Q: What does DFT (r2SCAN) give for Ba6MgIn (I4/mmm)?
A: The first-neighbor distance r(Ba–In) is 3.70 angstrom, the first-neighbor distance r(Ba–Mg) is 3.70 angstrom and the Ba–Ba nearest-neighbor distance is 4.27 angstrom.